Simulation summary

Crystal & Space group & Functional & Mean layer spacing [angstrom] \\
\hline
Hf$_2$SSe$_3$ & #10 & HSE06+D3 & 6.295 \\
Zr2S3Se & C2/m & HSE06+D3 & 6.255 \\